formula; space group; method; result
Nb14WPd; Cmmm, orthorhombic; DFT (r2SCAN); "number of electrons in occupied 4d states per Nb atom 4.2; centroid of the occupied Nb 4d PDOS (EF = 0) -1.76 eV; number of electrons in occupied 5d states per W atom 5.0; centroid of the occupied W 5d PDOS (EF = 0) -1.95 eV; number of electrons in occupied 4d states per Pd atom 9.1; centroid of the occupied Pd 4d PDOS (EF = 0) -4.01 eV"
Pd9Bi2Sb; P4/mmm, tetragonal; DFT (r2SCAN); "number of electrons in occupied 4d states per Pd atom 9.4; centroid of the occupied Pd 4d PDOS (EF = 0) -2.98 eV; number of electrons in occupied 6s states per Bi atom 1.7; centroid of the occupied Bi 6s PDOS (EF = 0) -11.52 eV; number of electrons in occupied 6p states per Bi atom 3.0; centroid of the occupied Bi 6p PDOS (EF = 0) -4.65 eV"
Mg3PtAu2Ga3; P-62m, hexagonal; DFT (r2SCAN); "number of electrons in occupied 4p states per Ga atom 2.7; centroid of the occupied Ga 4p PDOS (EF = 0) -3.49 eV"
Sr2AgIn6; C2/m, monoclinic; DFT (r2SCAN); "number of electrons in occupied 4d states per Ag atom 9.8; centroid of the occupied Ag 4d PDOS (EF = 0) -5.16 eV; number of electrons in occupied 5s states per In atom 1.3; centroid of the occupied In 5s PDOS (EF = 0) -5.22 eV; number of electrons in occupied 5p states per In atom 2.2; centroid of the occupied In 5p PDOS (EF = 0) -2.72 eV"
RbCdPdF6; Imma, orthorhombic; DFT (r2SCAN); "number of electrons in occupied 2p states per F atom 5.7; occupied F 2p band centre relative to the VBM -3.74 eV"
K4NaCe3S8; R-3m, rhombohedral; r2SCAN+rVV10; "number of electrons in occupied 3p states per K atom 6.0; centroid of the occupied K 3p PDOS (EF = 0) -13.69 eV; number of electrons in occupied 5d states per Ce atom 2.0; number of electrons in occupied 4f states per Ce atom 1.0; centroid of the occupied Ce 4f PDOS (EF = 0) -1.24 eV; number of electrons in occupied 3p states per S atom 4.8"
Sc3RhGa2; P4/mmm, tetragonal; DFT (r2SCAN); "number of electrons in occupied 3d states per Sc atom 1.9; centroid of the occupied Sc 3d PDOS (EF = 0) -2.16 eV; number of electrons in occupied 4d states per Rh atom 8.4; centroid of the occupied Rh 4d PDOS (EF = 0) -2.89 eV; number of electrons in occupied 4s states per Ga atom 1.2; centroid of the occupied Ga 4s PDOS (EF = 0) -6.70 eV"
Sc6Rh5Sn; Immm, orthorhombic; DFT (r2SCAN); "number of electrons in occupied 5p states per Sn atom 3.2; centroid of the occupied Sn 5p PDOS (EF = 0) -3.22 eV"
In5Al; Cm, monoclinic; DFT (r2SCAN); "number of electrons in occupied 5s states per In atom 1.2; centroid of the occupied In 5s PDOS (EF = 0) -4.80 eV; number of electrons in occupied 5p states per In atom 1.8; centroid of the occupied In 5p PDOS (EF = 0) -3.52 eV; number of electrons in occupied 3p states per Al atom 1.9; centroid of the occupied Al 3p PDOS (EF = 0) -3.64 eV"
CuNbO3F; P-1, triclinic; DFT (r2SCAN); "number of electrons in occupied 3d states per Cu atom 9.2; occupied Cu 3d band centre relative to the VBM -1.79 eV; number of electrons in occupied 4d states per Nb atom 2.5; occupied Nb 4d band centre relative to the VBM -4.16 eV; number of electrons in occupied 2p states per O atom 4.9; occupied O 2p band centre relative to the VBM -3.03 eV"
CaLaFeSbO6; P1, triclinic; r2SCAN+U; "number of electrons in occupied 5s states per Sb atom 0.7; occupied Sb 5s band centre relative to the VBM -9.35 eV; number of electrons in occupied 5p states per Sb atom 1.0; occupied Sb 5p band centre relative to the VBM -6.10 eV; number of electrons in occupied 2p states per O atom 5.1; occupied O 2p band centre relative to the VBM -3.71 eV"
Ag3Au5; Pmm2, orthorhombic; DFT (r2SCAN); "number of electrons in occupied 4d states per Ag atom 9.9; centroid of the occupied Ag 4d PDOS (EF = 0) -4.63 eV; number of electrons in occupied 5d states per Au atom 9.8; centroid of the occupied Au 5d PDOS (EF = 0) -4.28 eV"
CaLa2ScSe4; P2/m, monoclinic; r2SCAN+rVV10; "number of electrons in occupied 5d states per La atom 2.2; number of electrons in occupied 4f states per La atom 0.2; centroid of the occupied La 4f PDOS (EF = 0) -2.54 eV; number of electrons in occupied 3d states per Sc atom 1.8; centroid of the occupied Sc 3d PDOS (EF = 0) -3.04 eV; number of electrons in occupied 4p states per Se atom 4.7"
Sr3Ag2Sn2; Pbcm, orthorhombic; DFT (r2SCAN); "number of electrons in occupied 4d states per Ag atom 9.9; centroid of the occupied Ag 4d PDOS (EF = 0) -5.18 eV; number of electrons in occupied 5s states per Sn atom 1.7; centroid of the occupied Sn 5s PDOS (EF = 0) -7.29 eV; number of electrons in occupied 5p states per Sn atom 4.1; centroid of the occupied Sn 5p PDOS (EF = 0) -1.76 eV"
Y2CBi; R-3m, rhombohedral; DFT (r2SCAN); "number of electrons in occupied 4d states per Y atom 1.9; number of electrons in occupied 2p states per C atom 3.4; centroid of the occupied C 2p PDOS (EF = 0) -1.88 eV; number of electrons in occupied 6s states per Bi atom 1.7; centroid of the occupied Bi 6s PDOS (EF = 0) -11.07 eV; number of electrons in occupied 6p states per Bi atom 3.5"
La6Ag2C; P21/c, monoclinic; DFT (r2SCAN); "number of electrons in occupied 5d states per La atom 2.2; centroid of the occupied La 5d PDOS (EF = 0) -1.27 eV; number of electrons in occupied 4f states per La atom 0.1; centroid of the occupied La 4f PDOS (EF = 0) -1.30 eV; number of electrons in occupied 4d states per Ag atom 9.7; centroid of the occupied Ag 4d PDOS (EF = 0) -5.16 eV"
ErCoC; P42/mmc, tetragonal; DFT (r2SCAN); "number of electrons in occupied 5d states per Er atom 2.1; number of electrons in occupied 3d states per Co atom 7.6; centroid of the occupied Co 3d PDOS (EF = 0) -2.55 eV; number of electrons in occupied 2p states per C atom 3.4; centroid of the occupied C 2p PDOS (EF = 0) -3.45 eV"
Y3Co8Al; R3m, rhombohedral; DFT (r2SCAN); "number of electrons in occupied 4d states per Y atom 2.4; centroid of the occupied Y 4d PDOS (EF = 0) -2.54 eV; number of electrons in occupied 3d states per Co atom 7.8; centroid of the occupied Co 3d PDOS (EF = 0) -2.45 eV; number of electrons in occupied 3p states per Al atom 2.5; centroid of the occupied Al 3p PDOS (EF = 0) -3.18 eV"
SnBi3; Pmmn, orthorhombic; r2SCAN+rVV10; "number of electrons in occupied 6p states per Bi atom 3.1; centroid of the occupied Bi 6p PDOS (EF = 0) -2.52 eV"
NbRuSi; Ima2, orthorhombic; DFT (r2SCAN); "number of electrons in occupied 4d states per Nb atom 4.3; centroid of the occupied Nb 4d PDOS (EF = 0) -3.10 eV; number of electrons in occupied 4d states per Ru atom 7.4; centroid of the occupied Ru 4d PDOS (EF = 0) -3.20 eV; number of electrons in occupied 3p states per Si atom 2.8; centroid of the occupied Si 3p PDOS (EF = 0) -4.24 eV"
CaPdCuGa; R3m, rhombohedral; DFT (r2SCAN); "number of electrons in occupied 4p states per Ga atom 2.8; centroid of the occupied Ga 4p PDOS (EF = 0) -2.72 eV"
PdTe2; P-3m1; r2SCAN+rVV10; "number of electrons in occupied 4d states per Pd atom 9.1; centroid of the occupied Pd 4d PDOS (EF = 0) -3.84 eV; number of electrons in occupied 5s states per Te atom 1.9; centroid of the occupied Te 5s PDOS (EF = 0) -11.71 eV; number of electrons in occupied 5p states per Te atom 4.1; centroid of the occupied Te 5p PDOS (EF = 0) -3.50 eV"
C16H16N2O; P-1, triclinic; r2SCAN+rVV10; "number of electrons in occupied 2p states per N atom 2.8; occupied N 2p band centre relative to the VBM -6.13 eV"
Mg2In2S5; R3m, rhombohedral; r2SCAN+rVV10; "number of electrons in occupied 5s states per In atom 0.9; occupied In 5s band centre relative to the VBM -6.27 eV; number of electrons in occupied 5p states per In atom 1.5; number of electrons in occupied 3p states per S atom 5.0; occupied S 3p band centre relative to the VBM -2.17 eV"
Na4Ac3SbS8; R-3m, rhombohedral; r2SCAN+rVV10; "number of electrons in occupied 3p states per S atom 4.8; occupied S 3p band centre relative to the VBM -1.71 eV"
Rb2KTlF6; P21/c, monoclinic; DFT (r2SCAN); "number of electrons in occupied 4p states per Rb atom 6.0; occupied Rb 4p band centre relative to the VBM -7.07 eV; number of electrons in occupied 3p states per K atom 6.0; occupied K 3p band centre relative to the VBM -9.39 eV; number of electrons in occupied 6s states per Tl atom 0.6; occupied Tl 6s band centre relative to the VBM -4.08 eV"
La2Pd2SiP; P-6m2, hexagonal; DFT (r2SCAN); "number of electrons in occupied 5d states per La atom 1.9; centroid of the occupied La 5d PDOS (EF = 0) -2.52 eV; number of electrons in occupied 4f states per La atom 0.2; centroid of the occupied La 4f PDOS (EF = 0) -1.71 eV; number of electrons in occupied 4d states per Pd atom 9.2; centroid of the occupied Pd 4d PDOS (EF = 0) -3.37 eV"
K3PrTm2Se6; C2/m, monoclinic; r2SCAN+rVV10; "number of electrons in occupied 3p states per K atom 6.0; occupied K 3p band centre relative to the VBM -13.15 eV; number of electrons in occupied 5d states per Pr atom 1.8; number of electrons in occupied 5d states per Tm atom 1.8; number of electrons in occupied 4p states per Se atom 4.9; occupied Se 4p band centre relative to the VBM -1.55 eV"
Ca3Ga2Si; Pnma, orthorhombic; DFT (r2SCAN); "number of electrons in occupied 4s states per Ga atom 1.5; centroid of the occupied Ga 4s PDOS (EF = 0) -5.89 eV; number of electrons in occupied 4p states per Ga atom 3.0; centroid of the occupied Ga 4p PDOS (EF = 0) -1.70 eV; number of electrons in occupied 3p states per Si atom 3.4; centroid of the occupied Si 3p PDOS (EF = 0) -2.92 eV"
Y2ScMgO; P4/mmm, tetragonal; DFT (r2SCAN); "number of electrons in occupied 4d states per Y atom 2.3; centroid of the occupied Y 4d PDOS (EF = 0) -1.39 eV; number of electrons in occupied 3d states per Sc atom 1.8; centroid of the occupied Sc 3d PDOS (EF = 0) -1.45 eV; number of electrons in occupied 2p states per O atom 4.9; centroid of the occupied O 2p PDOS (EF = 0) -6.32 eV"
BaUZrS6; P-31c, trigonal; r2SCAN+rVV10; "number of electrons in occupied 5p states per Ba atom 6.0; occupied Ba 5p band centre relative to the VBM -12.02 eV; number of electrons in occupied 6d states per U atom 2.9; number of electrons in occupied 5f states per U atom 2.8; occupied U 5f band centre relative to the VBM -1.01 eV; number of electrons in occupied 4d states per Zr atom 2.6"
La2Au4SnSb; P-3m1, trigonal; DFT (r2SCAN); "number of electrons in occupied 5d states per La atom 2.2; centroid of the occupied La 5d PDOS (EF = 0) -2.75 eV; number of electrons in occupied 4f states per La atom 0.2; centroid of the occupied La 4f PDOS (EF = 0) -2.36 eV; number of electrons in occupied 5d states per Au atom 9.6; centroid of the occupied Au 5d PDOS (EF = 0) -4.62 eV"